Calculations on F6SnSrZn [#149] with DFT (r2SCAN) yield a calculated band gap of 3.82 eV.

With DFT (r2SCAN), we obtain for TiFe14Al [Cmmm] a calculated band gap of 0.00 eV.

With RS-DDH, we obtain for n = 2 Ruddlesden–Popper O7Sr3Ti2 ([100]–[001] shear strain: +1.5%) a calculated band gap of 3.82 eV. Experiment gives unstrained O7Sr3Ti2 (layered perovskite, I4/mmm) a band gap of 3.2 eV.

Calculations on CaO2 [#58] with hybrid DFT (HSE06) yield a calculated band gap of 5.48 eV.

Calculations on F6InLiZn [#150] with hybrid DFT (HSE06) yield a calculated band gap of 6.61 eV.

Calculations on Hf3STe5 [#156] with HSE06+D3(BJ) yield a calculated band gap of 0.00 eV.

With hybrid DFT (HSE06), we obtain for O7Pr3Sb [#63] (remark: 4f levels left out) a calculated band gap of 4.64 eV.

Calculations on Cd2Sn2AsSb3 [C2] (+1.5% uniaxial strain along [100]) with DFT (PBEsol) yield a calculated band gap of 0.00 eV.

With hybrid DFT (HSE06), we obtain for GaIn3SSe3Sn [#205] a calculated band gap of 1.96 eV.

Calculations on B12Cs2H12 [#202] with hybrid DFT (HSE06) yield a calculated band gap of 6.47 eV.

With r2SCAN+rVV10, we obtain for C8N2F4 [P212121] a calculated band gap of 3.38 eV.

With hybrid DFT (HSE06), we obtain for a statistically disordered mixed crystal of Bi2Te2.667Se0.333 [#166] a calculated band gap of 0.80 eV.

Calculations on 8H-ZnS [P63mc] with hybrid DFT (HSE06) yield a calculated band gap of 3.32 eV. In the lab, it shows a band gap of 3.83 eV (8H).

With evGW0@PBEsol, we obtain for AlHI [Immm] a calculated band gap of 1.11 eV.

Calculations on Pt3RhO5 [Pnma] with DFT (r2SCAN) yield a calculated band gap of 0.00 eV.

Calculations on LiScNiSn [F-43m] with hybrid DFT (HSE06) yield a calculated band gap of 0.61 eV.

With vdW-DF-C09, we obtain for RuTa2W2 [#12] a calculated band gap of 0.00 eV.

Calculations on HgCd5S2Te4 [P3m1] with SOGGA yield a calculated band gap of 0.00 eV.

Calculations on Ag3LiSe2 [#224] with HSE06 with spin-orbit coupling yield a calculated band gap of 0.00 eV.

With hybrid DFT (HSE06), we obtain for beta-Al2Te3 a calculated band gap of 2.45 eV. When Al2Te3 (phase not stated) is measured, the band gap is 2.5 eV.

Calculations on V3Te2 [Fmmm] with PBEsol+DMFT yield a calculated band gap of 0.00 eV.

With hybrid DFT (HSE06), we obtain for Fe4O8Sr [#2] a calculated band gap of 1.65 eV.

Calculations on Ag2MoPd5 [#139] with DFT (r2SCAN) yield a calculated band gap of 0.00 eV.

Calculations on a statistically disordered mixed crystal of GdAl0.875Sc0.125O3 [#62] with hybrid DFT (HSE06) yield a calculated band gap of 6.78 eV.